At the r²SCAN level, NP-LaPdSn shows an E_f of -0.97 eV/atom. At the PBEsol level, trigonal HfMoC (#156) shows an E_f of -0.47 eV/atom. According to r²SCAN, trigonal ScIr2B2 (#144) has an E_f of -0.65 eV/atom. At the HSE06 level, La2ZnPtO6 (R-3) shows an E_f of -2.29 eV/atom. At the r²SCAN level, triclinic MgHgPO4 (#2) shows an E_f of -2.24 eV/atom. At the r²SCAN level, trigonal TlBeCl4 (#147) shows an E_f of -1.29 eV/atom. At the r²SCAN+U level, NiMn2VO6 (P1) shows an E_f of -1.97 eV/atom. According to PBEsol, a 2D form of orthorhombic ordered W0.5Mo0.5Te2 (#51) (1-layer) (remark: doubtful: it includes the strain energy of another functional's geometry) has an E_f of -0.05 eV/atom. At the r²SCAN level, monoclinic La2Re2Ga2C (#12) shows an E_f of -0.45 eV/atom. At the r²SCAN+rVV10 level, monoclinic PdSe2Cl6 (#15) shows an E_f of -0.54 eV/atom. At the r²SCAN level, tetragonal NaScF4 (#125) shows an E_f of -3.82 eV/atom. According to r²SCANh, monoclinic Li2TeO3 (#9) has an E_f of -1.66 eV/atom. According to LDA, cubic Ru3OsSi4 (#229) has an E_f of -0.63 eV/atom. At the r²SCAN+rVV10 level, cubic AcPdSb (#216) shows an E_f of -1.14 eV/atom. According to r²SCAN, tetragonal SrPt2Ge2 (#139) has an E_f of -0.79 eV/atom. At the LDA level, cubic Hf2Mn (#227) (remark: doubtful: it includes the strain energy of another functional's geometry) shows an E_f of -0.13 eV/atom. According to r²SCAN, orthorhombic ZrMo2O8 has an E_f of -2.53 eV/atom. According to r²SCAN, tetragonal Ni12Sn3Te2 (#107) has an E_f of -0.14 eV/atom. According to r²SCAN, orthorhombic K2AgNbO4 (#38) has an E_f of -2.02 eV/atom. At the r²SCAN level, monoclinic NaGaTeSe (#9) shows an E_f of -0.87 eV/atom. According to r²SCAN+rVV10, cubic Ba2Pt (#225) has an E_f of -0.66 eV/atom. At the r²SCAN+U level, tetragonal SrPbV2O6 (#107) shows an E_f of -2.47 eV/atom. At the PBE level, cubic NiAg2Al (#216) (remark: doubtful: it includes the strain energy of another functional's geometry) shows an E_f of -0.03 eV/atom. According to PBEsol, trigonal WSiC2 (#156) has an E_f of 0.29 eV/atom.